First-principles data

* LiAlSn2As4 [I-4], gap: G0W0, wavelength: 589, thickness: 100: r2SCAN+rVV10 with independent particles and G0W0's gap, at long wavelengths long-wavelength refractive index (IPA) 3.15, independent-particle birefringence Δn in the long-wavelength limit 0.014
* Cs3VO4 (caesium orthovanadate) [Pmn21]: DFT (PBE) theoretical density 3.99 g/cc, E_coh per atom 4.63 eV per atom
* BaCa(BO3)F (barium calcium borate fluoride) [P-62m]: hybrid DFT (HSE06) calculated band gap 4.7 eV
* Tl2ZnCl4 [I-42m]: r2SCAN, harmonic r2SCAN frequency of the lowest optical mode at Γ (negative values denote imaginary frequencies) 10 1/cm, ω_max(Γ) (r2SCAN, no LO-TO splitting) 272 1/cm, lowest r2SCAN phonon frequency at zone-boundary points q = G/2 (negative if imaginary) -13 1/cm, frequency of the leading phonon instability in r²SCAN (negative, 0 if no mode is unstable) -13 1/cm, maximum phonon frequency (r2SCAN) 289 1/cm
* Cs2KRhF6 [Fm-3m]: hybrid DFT (HSE06) calculated minimum direct energy gap 4.69 eV
* BaZn(BO3)F [P-6]: r2SCAN, for one domain at 0 K magnitude of the longitudinal piezoelectric coefficient d33 along c 0.0 pC/N
* ZrAs [Fm-3m]: DFT (r2SCAN) theoretical density 6.78 g/cc, energy above the lowest-energy combination of other phases 65 meV atom⁻¹, E_coh per atom 5.55 eV per atom, electronic density of states at the Fermi level N(EF) 0.50 per eV per atom
* ScInN2 [P3m1], +3.6% biaxial strain in the (0001) plane, other dimensions held: DFT (PBEsol) nearest-neighbor distance averaged over all atoms 2.152 Å, distance from indium to the closest atom in its first coordination shell 2.205 Å, longest In–neighbour distance in the first coordination sphere 2.213 Å